{"compound": "FePtPdNi", "space_group": "P2/m", "method": "GGA-PBEsol", "volume of the unit cell [Å³]": 52.38, "number of formula units Z": 1}
{"compound": "HgCd7O8", "space_group": "Cmmm, No. 65", "method": "r2SCAN+D3(BJ)", "volume of the unit cell [Å³]": 422.5, "number of formula units Z": 2, "volume per atom [Å³]": 13.20}